compound; space group; case; method; result
PbVO3; P4mm; start: r²SCAN; G0W0 from r2SCAN; "E_g (G0W0/r2SCAN) 2.23 eV; smallest same-spin direct gap from G0W0 on top of r²SCAN 2.41 eV; spin splitting of the conduction band edge (r2SCAN+G0W0) 0.00 eV; VBM spin splitting from G0W0 with an r2SCAN starting point 0.00 eV"
TiTa2Nb6; C2/m; -; r2SCAN; "reflectivity (450 nm) 53 %; reflectivity (550 nm) 49 %; reflectivity (633 nm) 55 %; reflectivity (650 nm) 58 %"